Simulation summary

| Compound | Symmetry | Case | experiment | Method | Remark | Result |
|---|---|---|---|---|---|---|
| Ca4Mg3FeSi8O24 | P1 | - | - | r²SCAN+U | - | energy above the convex hull 0.0 meV/atom; mass per unit volume 3.37 g/cm3 |
| La2Au3Ga4Ge | P-4m2 | - | - | r2SCAN | - | occupation n_4s per Ga atom 1.2; centroid of the occupied Ga 4s PDOS (EF = 0) -6.57 eV; occupation n_4p per Ga atom 2.2; centroid of the occupied Ga 4p PDOS (EF = 0) -3.29 eV; occupation n_4s per Ge atom 1.4; centroid of the occupied Ge 4s PDOS (EF = 0) -8.46 eV |
| Y5Pt6 | Cmmm | - | - | r2SCAN | - | volume-specific absorption cross-section σ_abs/V of a small sphere in H₂O (400–700 nm) 14 μm²/μm³; volume-specific absorption cross-section σ_abs/V of a small sphere in H₂O (700–1350 nm) 7.5 μm²/μm³ |
| GeSbTe3 | R3m | -0.8% uniaxial strain along [1-100] | - | HSE06 | - | DOS within ~0.2 eV of EF 0.474 states/eV per atom |
| V5CAs3 | P6_3/mcm | - | - | r2SCAN | - | d ln μ/d ln V of the magnetic moment μ 10.1; modulus of hydrostatic compression 151 GPa |
| zinc sulphate (ZnSO4) | I-4 | - | - | r2SCAN | - | occupation n_3d per Zn atom 9.9; band center ε_3d − E_VBM of occupied Zn states -3.80 eV; occupation n_3p per S atom 1.2; band center ε_3p − E_VBM of occupied S states -6.18 eV; occupation n_2p per O atom 5.0; band center ε_2p − E_VBM of occupied O states -2.93 eV |
| CuMnTe3 | P-1 | - | - | r2SCAN | - | Cu–Te nearest-neighbor distance 2.59 Å; Mn–Te nearest-neighbor distance 2.68 Å |
| TlBi3O4I2 | Amm2 | - | - | r2SCAN | - | average electron effective mass 0.35 m₀ |
| NbPtNi4 | F-43m | - | - | PBEsol | - | volume per atom 12.0 Å³/atom |
| LiBaAlF6 | P21/c | holes | - | r²SCAN with spin–orbit coupling | The holes are so heavy that they may hop rather than move in bands, which the calculation assumes | Seebeck coefficient α for a doping density of 1e+18/cm³ at 900 K 934 μV K⁻¹; Seebeck coefficient α for a doping density of 1e+19/cm³ at 900 K 736 μV K⁻¹; Seebeck coefficient α for a doping density of 1e+20/cm³ at 900 K 537 μV K⁻¹; Seebeck coefficient α for a doping density of 1e+21/cm³ at 900 K 339 μV K⁻¹ |
| Cs4Au3Tl | Pmm2 | - | - | r2SCAN | - | theoretical fundamental gap including spin–orbit effects 0.00 eV |
| Sb2O2(SO4) | P21212 | - | Sb2O2(SO4) (phase not stated): density 4.89 g/cm³ (listed as specific gravity) | r²SCAN+rVV10 | - | G-modulus 18.5 GPa; elastic modulus (E) 45.7 GPa; Poisson's ratio (μ) 0.24; mass per unit volume 4.60 g/cm3; modulus of hydrostatic compression 27.1 GPa; universal anisotropy index A^U 1.3 |